First-principles data

crystal  symmetry  functional  average net Bader charge per Ca atom [e]  average net Bader charge per Mg atom [e]  average net Bader charge per Bi atom [e]  average net Bader charge per P atom [e]
trigonal BiCaMg₂P  P3m1  r²SCAN+rVV10  1.44  1.57  -2.22  -2.37